According to SevenNet-0 (machine-learned potential), CaY2InS [P4/mmm] has a conventional cell volume (5 atoms) of 142.9 Å³.
At the PET-OMAD-S+D3(BJ) (machine-learned potential) level, CdI2-type SiS₂ shows a unit cell volume (3 atoms) of 50.25 Å³.
According to TM, orthorhombic CaMgC₃ [Pmn2₁, orthorhombic] has a unit cell volume of 143.6 Å³ and a number of formula units Z of 2.
At the rev-vdW-DF2 level, orthorhombic Fe₃Al₂Si₄ [Cmcm, orthorhombic] shows a volume of the unit cell (Z = 4) of 446.0 Å³.
At the r²SCAN+rVV10 level, MgGa2Se2S2 [R-3m] shows a conventional cell volume (hexagonal axes) of 471.9 Å³, a number of formula units Z of 3 and a volume per atom of 22.47 Å³.
According to r2SCAN meta-GGA, triclinic Ba₂ScCrN₄ [P1̄, triclinic] has a unit-cell volume of 1378 Å³ and a number of formula units Z of 10.
At the GFN1-xTB (tight binding) level, monoclinic AlB₃As₄ [C2/m, monoclinic] shows a volume of the conventional unit cell of 461.7 Å³, a number of formula units Z of 4 and a volume per atom of 14.43 Å³.
According to r2SCAN meta-GGA, monoclinic Ag₂MnSiSe₄ [Pc, monoclinic] has a cell volume V of 397.6 Å³ and a number of atoms in the cell of 16.
At the r²SCAN+rVV10 level, trigonal TlThSbO₆ [P312, trigonal] shows a volume of the conventional unit cell (9 atoms) of 128.8 Å³.
At the PET-OMAD-S (machine-learned potential) level, monoclinic Ca₃Cu₄In₂ [C2/m, monoclinic] shows a volume of the unit cell (Z = 2) of 379.3 Å³ and a volume per atom of 21.07 Å³.
According to PBE+D4, rhombohedral LiAgF₃ [R3c, rhombohedral] has a volume of the unit cell (hexagonal axes) of 379.4 Å³, a number of formula units Z of 6 and a volume per atom of 12.65 Å³.
At the GGA-PBEsol level, triclinic ReWCr₁₀ [P1̄, triclinic] shows a unit cell volume (Z = 1) of 142.6 Å³ and a volume per atom of 11.89 Å³.
At the r2SCAN meta-GGA level, monoclinic Ni₃Cu₄Zn [C2/m, monoclinic] shows a volume of the conventional unit cell of 178.9 Å³, a number of formula units Z of 2 and a volume per atom of 11.18 Å³.
At the PET-MAD-S 1.6 (machine-learned potential) level, trigonal Sc₃HfSn₂C₂ [P3m1, trigonal] shows a conventional cell volume of 143.1 Å³ and a number of formula units Z of 1.
According to PET-OMat (a learned potential that was trained on PBE), at its own relaxed structure and not DFT's, orthorhombic ZrPd [Cmcm, orthorhombic] has a unit cell volume of 152.5 Å³ and a number of atoms in the cell of 8.
At the GGA-PBEsol level, rhombohedral Mg₄HgSTe₄ [R3m, rhombohedral] shows a unit cell volume (hexagonal axes) of 938.1 Å³ and a number of formula units Z of 3.
According to DFT-LDA, tetragonal ordered Hf₀.₅Ti₀.₅Ge [P4/mmm, tetragonal] has a unit cell volume (4 atoms) of 70.99 Å³.
At the SOGGA level, hexagonal Hf₆NiGa₂ [P6̄2m, hexagonal] shows a volume of the unit cell of 166.7 Å³ and a number of formula units Z of 1.
At the r2SCAN meta-GGA level, trigonal RbV₂TeO₈ [P3̄, trigonal] shows a conventional cell volume (12 atoms) of 195.7 Å³.
At the GGA-PBEsol level, hexagonal Fe₂BP₃O₁₂ [P6₃/m, hexagonal] shows a unit cell volume of 418.3 Å³, a number of formula units Z of 2 and a volume per atom of 11.62 Å³.
At the r2SCAN meta-GGA level, LuIrSn [P-62m] shows a conventional cell volume (Z = 3) of 181.9 Å³.
At the MACE-MPA-0 (machine-learned potential) level, rhombohedral Sc₄In₄Te₇Se [R3m, rhombohedral] shows a volume of the conventional unit cell (hexagonal axes) of 1469 Å³, a number of atoms in the cell of 48 and a volume per atom of 30.59 Å³.
According to HSE06 hybrid DFT, rhombohedral Cd₄Se₃Te [R3m, rhombohedral] has a volume of the conventional unit cell (hexagonal axes) of 732.1 Å³, a number of formula units Z of 3 and a volume per atom of 30.51 Å³.
At the PET-MAD-S 1.6 (machine-learned potential) level, rhombohedral PbSi₄C₅ [R3m, rhombohedral] shows a cell volume (hexagonal axes, Z = 3) of 355.6 Å³.